- Ca2HfS4 in Pbam: PET-OMAD-S (machine-learned potential) bulk modulus K 60 GPa
- dicalcium ruthenate in P2<sub>1</sub>/c: r2SCAN bulk modulus K 139 GPa
- Hf8Si in I4/mmm: PET-OMat-S (machine-learned potential) bulk modulus K 105 GPa
- Mg2Mn3O8 in C2/m: r2SCAN bulk modulus K 155 GPa
- LaY<sub>2</sub>AlN in P4/mmm: r2SCAN bulk modulus K 84 GPa
- IrPd<sub>4</sub>In<sub>5</sub> in Cmmm: r2SCAN bulk modulus K 144 GPa
- Zr<sub>3</sub>Zn<sub>4</sub>Si<sub>2</sub> in P-62m: r2SCAN bulk modulus K 126 GPa
- Mg2Y3Al in P-3m1: HSE06 bulk modulus K 52 GPa